Simulation summary

| Crystal | Space group | Theory | Result |
|---|---|---|---|
| Rh2BeH2 | I4/mmm | r2SCAN | crystallographic density D$_x$ 9.04 g/cc; decomposition energy (negative if stable) 59 meV per atom; cohesive energy (E$_{coh}$) 4.07 eV/atom; D(E$_F$) 0.29 per eV per atom |
| ordered In$_{0.5}$Ga$_{0.5}$Te | R-3m | PBEsol | formation enthalpy -0.26 eV/atom |
| SrGeN2 | I-42d | HSE06 | formation enthalpy -0.57 eV/atom |
| NaSbAsF7 | P1 | r2SCAN | net magnetization 0.00 Bohr magnetons per atom |
| DyLi$_3$Sb$_2$ | P-3m1 | PBEsol | mean linear thermal expansion coefficient at 300 K (full QHA, PBEsol) 21.8 ppm/°C; adiabatic compression heating coefficient at 300 K calculated with PBEsol 9.7 K/GPa |
| cubic Laves phase Be$_2$Cu(311) | - | PBE | surface energy per unit area 2.27 J/m² |
| SnCO$_3$ | R3m | HSE06 | computed electronic band gap 4.25 eV |
| SnNbTa | Cmcm | r2SCAN | average volume per atom 18.9 Å³/atom |
| NiLi$_2$H$_6$ | P-3m1 | r2SCAN | average volume per atom 9.1 Å³/atom |
| NbMo$_2$CN$_2$ | P3m1 | PBEsol | average DOS within approximately ±0.2 eV of the Fermi level 0.321 states/eV per atom; arithmetic mean of the Voigt and Reuss shear moduli 215.6 GPa; VRH-averaged elastic modulus E 538.6 GPa; C$_{11}$ 629.9 GPa; C$_{12}$ 184.8 GPa; C$_{13}$ 210.7 GPa |
| Sn$_2$Cs$_2$O$_3$ | Pnma | r2SCAN | net magnetization 0.00 Bohr magnetons per atom |
| Li6GeSi | Imma | r2SCAN, from the Fermi surface | ⟨ω$_p$⟩ 3.34 eV |